| Formula | Space group | System | Method | Calculated E_gap [eV] |
|---|---|---|---|---|
| NaO4PuRb2 | #10 | - | r²SCAN | 1.28 |
| KO12Ti2V3 | #167 | - | r²SCAN | 2.50 |
| ordered Cd0.5Zn0.5Sn0.5Ge0.5O2 | #6 | - | DSH | 1.93 |
| Ba2NNbO3 | #63 | - | HSE | 1.51 |
| LuAu3O6 | C2/m | - | DD-r²SCANH with spin-orbit coupling | 2.62 |
| Bi2SSb | #166 | - | vdW-DF2 | 0.00 |
| HfGeO4 | I41/amd | (110) surface, 11.8 Å film | optB86b-vdW | 3.60 |
| Cd2Rb2S2Se | #12 | - | HSE | 1.78 |
| half-Heusler HfPtSn | - | - | rVV10 | 0.86 |
| Ba3GeO5 | #215 | - | GW (G₀W₀@HSE06) | 4.40 |
| InS6Se2Ti5 | #12 | - | HSE | 0.50 |
| B2BaHfO6 | #167 | - | GW (G₀W₀@r²SCAN) | 7.75 |